Calculated properties

crystal	symmetry	functional	result
Ba5NiPd3Zn	Cmc21	r2SCAN meta-GGA	conventional cell volume (Z = 4) 1263 Å³
B2 PdCa	-	GGA-PBEsol	cell volume (Z = 1) 41.78 Å³